DFT results

Formula  Symmetry  Functional  Remark  Result
tetragonal In(101) deposited on hexagonal MnSb(10-10)  -  r²SCAN+rVV10  -  work of separation W_sep 0.978 J/m2; closest atomic contact across the interface 2.77 Å; Φ(In) − Φ(MnSb) -0.676 eV
Ag2Hg2P2Se3S5  P1  PBEsol+D3(BJ)  doubtful: it includes the strain energy of another functional's geometry  ΔHf -0.20 eV atom⁻¹
Sc2PdIn8  P4/mmm  r²SCAN  -  net spin moment 0.00 Bohr magnetons per atom
TlH5P2O8  C2/c  r²SCAN  -  electron occupation of the 3p subshell per phosphorus atom 1.1; VBM-referenced center of mass of the occupied P 3p partial DOS -5.23 eV; electron occupation of the 2p subshell per oxygen atom 5.0; VBM-referenced center of mass of the occupied O 2p partial DOS -2.87 eV